Calculated properties

| Formula | Space group | System | Theory | Remark | Result |
|---|---|---|---|---|---|
| Zn2SnSeS3 | Cm | - | r²SCAN | - | E_form -0.7 eV/atom |
| Mg15ZnO16 | P4/mmm | temp. 600 K | r²SCAN | - | phononic part of the thermal conductivity 13 W/(m K); kL (no isotope scattering) 13 W/(m K); lattice thermal conductivity at a grain size of 100 nm 8.7 W/(m K); lattice thermal diffusivity αL 3.1 mm²/s; isochoric heat capacity per unit volume 4.11 MJ/(m³ K); heat-capacity-weighted relative anharmonic linewidth (% of phonon frequency) 2.3 |
| Rb2LaNb2O7Cl | P4/mmm | - | r²SCAN | - | position of the strongest infrared absorption band 612 cm-1; band strength A of the most intense IR absorption 4438 km/mol; total intensity of the IR-active modes 14296 km/mol; largest ωLO among the polar modes 928 cm-1 |
| NaCu2PaCl8 | P-1 | - | HSE | - | calculated band gap 1.9 eV |
| Ga3P2As | P3m1 | neutral As on the Ga site (As_Ga) (site 4 of 6), 48-atom simulation cell, with respect to the elemental phases | BLYP+D3(BJ) | doubtful: it includes the strain energy of another functional's geometry | defect formation enthalpy ΔHf 2.4 eV |
| Cr2RuRh | Cm | - | r²SCAN | - | resistivity × MFP, worst axis 20.8 ×10⁻¹⁶ Ω m²; transport spin polarization 4 % |
| GaV2O5 | C2/c | - | r²SCAN+U | - | maximum local spin magnetic moment μ_spin within a sphere 1.42 μB; splitting between spin-up and spin-down bands averaged over the top 1 eV of filled states 0.094 eV; splitting between spin-up and spin-down bands averaged over the bottom 1 eV of empty states 0.077 eV; energy difference E_non-AM − EAM between the most stable non-altermagnetic and altermagnetic orders 3.5 meV per magnetic atom |
| NiRhPt2 | P4/mmm | - | r²SCAN | - | Ni magnetic moment 1.03 μB; Rh magnetic moment 0.97 μB; Pt magnetic moment 0.45 μB |
| BaAg2InSe4 | I-42m | neutral Se vacancy, 32-atom cell | r²SCAN+SOC | - | DOS near EF (about ±0.4 eV) 0.215 states/eV per atom |
| YMnInS3 | Cmcm | - | r²SCAN | has imaginary modes | softest phonon mode frequency (negative if unstable) -33 cm-1; maximum phonon frequency 345 cm-1; highest LO phonon frequency at Γ 345 cm-1 |
| Pr4Si2O7Se3 | I41/amd | - | r²SCAN | 4f levels left out | calculated band gap 2.8 eV |
| Ca2Pd3O8 | R-3m | - | r²SCAN + spin-orbit coupling | The undoped crystal's own electrons and holes change the coefficient by 10 μV/K or more up to 10¹⁹ per cm³ at 900 K, and the second set's often at heavier doping and lower temperature too. Those values, of which some even have their sign reversed, hang on the gap, and on giving electrons and holes the same relaxation time. r2SCAN usually makes a gap too narrow. HSE06 gives these bands a gap of 2.78 eV; The holes are so heavy that they may hop rather than move in bands, which the calculation assumes | Seebeck coefficient at zero doping and T = 600 K -707 μV/K; Seebeck coefficient at zero doping and T = 900 K -496 μV/K |
| β-BiF3 | - | - | r²SCAN shifted to the HSE06 gap | - | direct absorption edge (α = 1 μm⁻¹) 6.93 eV; calculated absorption onset relative to the band gap 0.15 eV; direct absorption edge (α = 10 μm⁻¹) 6.95 eV; optical absorption coefficient for vertical transitions at a wavelength of 589 nm 0.00 per μm; maximum theoretical PV efficiency for a 0.5-micrometer-thick absorber (direct absorption only) 0.0 % |
| Cs4TlSbCl12 | I41/amd | (110) face, terminated by a half-occupied layer of Cl over 2 Cl, 2 Cs, TlSbCl4, 2 Cs, 2 Cl and 4 Cl | r²SCAN+rVV10 | - | calculated Eg(surface) 1.20 eV |
| Rb4Pt3S5 | P63/mcm | temperature: 300 | r²SCAN | - | r2SCAN-BTE phonon thermal conductivity at 300 K, maximised over all directions 0.84 W/(m K); r2SCAN-BTE orientationally averaged lattice thermal conductivity at 300 K in the isotopically pure limit 0.73 W/(m K); four-phonon scattering rate of heat-carrying phonons normalized to their total rate at 300 K (Boltzmann equation, r2SCAN functional) 10.4 %; thermal-conductivity-weighted median phonon mean free path at 300 K from r2SCAN BTE calculations 19.0 nm; κph,a (300 K, r2SCAN BTE) 0.84 W/(m K); lattice contribution to the thermal conductivity along b at 300 K (Boltzmann transport, r2SCAN meta-GGA) 0.84 W/(m K) |
| a-Se-As (7 at.% As, balance Se) | - | - | r²SCAN+rVV10 | a learned potential made the glass; its conductivities tend to be high | minimum thermal conductivity at 300 K (Cahill-Pohl model) 0.22 W/(m K); Cahill–Pohl κ_min(T → ∞) 0.23 W/(m K); longitudinal acoustic (LA) sound velocity vLA 1.95 km/s; transverse sound velocity 1.03 km/s |